Crystal; Symmetry; Method; Remark; Total magnetic moment [μB/formula unit]
AlPd₂Si; Fm3̄m, cubic; GGA-PBEsol; -; 0.00
I₆MnTh; P3̄1c, trigonal; r2SCAN+U+rVV10; the magnetic order is undecided; 0.00
Ir₂MgNd₂; P4/mbm, tetragonal; r²SCAN; 4f moments left out; 0.00
BaO2; Pa-3; r²SCAN; -; 0.00
AuCsKPb₃RbSn; Pc, monoclinic; r²SCAN; -; 0.00
Cr₃FeTa₂; R3̄m, rhombohedral; r²SCAN; -; 3.37
Fe3Co4As; Im-3m; r²SCAN; -; 16.20
CuO₃Sm; Pm3̄m, cubic; PBEsol+SOC; another spin order may be lower; 4.87